First-principles data

DFT (r2SCAN) gives Li3Al2(PO4)3 [P1] a unit cell volume of 244.6 Å³, a number of atoms in the cell of 20 and a volume per atom of 12.23 Å³. r2SCAN+rVV10 gives Li4Eu3Sb4 [Immm] a unit cell volume of 534.2 Å³ and a number of atoms in the cell of 22. r2SCAN+rVV10 predicts that Li2PbGeS4 [I-42m] has a volume of the conventional unit cell (16 atoms) of 329.4 Å³. DFT (PBE) predicts that tetragonal SrTiO3 [I4/mcm] has a cell volume of 243.6 Å³ and a number of atoms in the cell of 20. r2SCAN+rVV10 predicts that NbTeCl3OF4 [Cm] has a conventional cell volume (20 atoms) of 366.2 Å³ and a volume per atom of 18.31 Å³. hybrid DFT (HSE06) predicts that CsRb3H4Po4 [Imm2] has a cell volume (24 atoms) of 862.3 Å³ and a volume per atom of 35.93 Å³. r2SCAN+rVV10 predicts that Ba2YGaTe5 [Cmc21] has a cell volume V (Z = 4) of 1279 Å³. r2SCAN+D3(BJ) predicts that ZnS [C222] has a unit cell volume of 209.4 Å³ and a number of formula units Z of 6. DFT (PBEsol) gives RuCoSi2 [P21] a unit cell volume (Z = 2) of 94.98 Å³ and a volume per atom of 11.87 Å³. DFT (r2SCAN) predicts that Ti2TaC [C2/m] has a volume of the unit cell (Z = 40) of 2290 Å³. DFT (r2SCAN) gives BaHfSnTe5 [P-1] a unit-cell volume (Z = 4) of 1208 Å³. PET-OMat-S (machine-learned potential) predicts that InGaSb2 [P3m1] has a volume of the conventional unit cell of 133.4 Å³ and a number of formula units Z of 1. r2SCAN+D3 gives KAgLa2S4 [Cmcm] a cell volume (Z = 4) of 848.6 Å³. DFT (PBE) predicts that Cu3PBi [Pmm2] has a cell volume V (Z = 1) of 93.18 Å³. r2SCAN+SOC gives LaPdGa2Si [Imm2] a unit cell volume of 189.8 Å³ and a number of formula units Z of 2. r2SCAN+rVV10 gives Cs2KSc3Hf2S10 [C2/m] a unit cell volume (108 atoms) of 2865 Å³ and a volume per atom of 26.53 Å³. DFT (PBEsol) gives Nb3Ru [C2/m] a volume of the unit cell (8 atoms) of 130.6 Å³. r2SCAN+rVV10 gives NaNbO3 (phase Q) a conventional cell volume (20 atoms) of 234.2 Å³. DFT (LDA) gives 4H-SiC a volume of the unit cell of 80.88 Å³ and a number of formula units Z of 4. DFT (PBEsol) gives LiCoSi2O6 [R3] a unit cell volume (hexagonal axes) of 237.1 Å³ and a number of atoms in the cell of 30. PET-OMat-S (machine-learned potential) gives Sc2SbTe [P63/mmc] a cell volume (8 atoms) of 205.4 Å³. GFN1-xTB (tight binding) gives Pt7Ge [Fm-3m] a unit cell volume of 524.1 Å³ and a number of formula units Z of 4. PET-OMat-S (machine-learned potential) gives Os4GeSi3 [R3] a unit cell volume (hexagonal axes) of 338.7 Å³ and a number of formula units Z of 3. DFT (LDA) predicts that HfSi2O6 [C2] has a cell volume (18 atoms) of 241.1 Å³.